When Na8TiAs4 (Fd-3m) is calculated with DFT-r2SCAN, the Fröhlich electron-phonon coupling parameter for holes is 1.84, the hole-polaron binding energy E_b is 46 meV, the polaronic hole mass is 1.7 mₑ and the mean energy of the longitudinal polar phonons is 24 meV. When PbPu(AsO4)2 (C2/m) is calculated with DFT-r2SCAN, the m_e* (DOS) is 3.9 mₑ, the effective density of states in the conduction band at room temperature is 1.9e+20 cm⁻³, the gap to the next-higher conduction band in the same spin channel is 0.27 eV, the energy distance to the bottom of the conduction band of opposite spin is 1.08 eV, the hole effective mass m_p* is 5.7 mₑ and the hole density-of-states effective mass is 6.5 mₑ. When SbI5Cl6 (P-1) is calculated with r2SCAN+rVV10, the m_e* (DOS) is 2.4 mₑ, the effective density of states in the conduction band at room temperature is 9.3e+19 cm⁻³, the gap to the next-higher conduction band is 0.72 eV, the hole effective mass m_p* is 6.3 mₑ, the hole density-of-states effective mass is 8.2 mₑ and the valence-band effective DOS at room temperature is 5.9e+20 cm⁻³. When Sr3Co2NbO9 (C2) is calculated with r2SCAN+U, the mean Bader charge on strontium atoms is 1.64 e, the mean Bader charge on cobalt atoms is 1.75 e, the mean Bader charge on niobium atoms is 2.81 e and the mean Bader charge on oxygen atoms is -1.25 e. We ran DFT-HSE06 on Cs3Na2LaCl9 (P-3m1) and found that its calculated band gap is 0.00 eV. We ran DFT-r2SCAN on Mg4In3 (Immm) and found that its interband ε_2 at 0.5 eV is 65, its interband ε_2 at 0.75 eV is 44, its interband ε_2 at 1 eV is 47, its interband ε_2 at 1.25 eV is 34, its interband ε_2 at 1.5 eV is 34 and its interband ε_2 at 2 eV is 25. When Ag3Ga2 (Pnma) is calculated with DFT-r2SCAN, the Ag 4d contribution to N(E_F) in states per eV per Ag atom is 0.057, the Ga 4s contribution to N(E_F) in states per eV per Ga atom is 0.10 and the Ga 4p contribution to N(E_F) in states per eV per Ga atom is 0.41. We ran DFT-HSE06 on CsCaMn2Br8 (P-3) and found that its max abs(m) in Mn atomic spheres is 4.29 μ_B and its max abs(m) in Br atomic spheres is 0.10 μ_B.